1. SnGeSSe [R3m]: LDA (remark: doubtful: it relaxed to a cell whose proportions differ from the given one's by over 8%) unit cell volume (hexagonal axes) 264.9 Å³, number of formula units Z 3